DFT results

When zincblende cadmium sulfide is calculated with DFT-PBEsol, the calculated direct band gap is 0.971 eV. As measured, CdS (F-43m) has a band gap of 2.4 eV (sphalerite).

We ran r2SCAN+rVV10 on KZnInCl4 (No. 62) and found that its net magnetization is 0.00 μ_B/atom.